[r²SCAN] Fe5Si2B (space group I4/mcm): total magnetic moment per formula unit = 0.00 μB
[r2SCAN+U] β-ferric phosphate: magnetic moment = 0.00 μB per formula unit
[r²SCAN] Ra4La2RuSbO12 (space group R-3m): total magnetic moment = 0.00 μB per formula unit
[r²SCAN] K2W2O7 (potassium ditungstate) (space group Cmc2_1): net magnetic moment per formula unit = 0.00 μB
[r²SCAN] Sr2Fe3O5 (space group Cmmm) (remark: another spin order may be lower): magnetic moment = 11.25 μB/formula unit
[r²SCAN] GaTiV3Se8 (space group R3m): magnetic moment per formula unit = 6.00 μB
[r²SCAN] Cu2Ir13O30 (space group Pm) (remark: the magnetic order is undecided): magnetic moment = 1.07 μB per formula unit
[r²SCAN] Ca2NI (space group R-3m): magnetic moment = 0.00 μB/formula unit
[r2SCAN+rVV10] HgUI6 (space group P-1): magnetic moment per formula unit = 2.0 μB
[r²SCAN] Pr2MgPd2 (space group P4/mbm) (remark: 4f moments left out): net moment = 0.00 μB per formula unit
[GGA-PBEsol] Sr2NiO3 (space group Immm): total spin moment = 0.15 μB per formula unit
[HSE] Y3GaTe2 (space group C2/m): total spin moment per formula unit = 0.00 μB